DFT results

We ran r²SCAN on the 193Ir Mössbauer spectrum of CaZr4Ir5 [P4/mmm] and found that its average isomer shift relative to Ir metal is 1.42 mm/s.
We ran r²SCAN on the 193Ir Mössbauer spectrum of Y3Ir8B6 [Fmmm] and found that its average isomer shift relative to Ir metal is 0.09 mm/s.
We ran r²SCAN on the 193Ir Mössbauer spectrum of CaIr2As2 [P3221] and found that its average isomer shift relative to Ir metal is -0.61 mm/s.
When the 193Ir Mössbauer spectrum of Mo2CoIr5 [Amm2] is calculated with r²SCAN, the average isomer shift relative to Ir metal is 0.72 mm/s.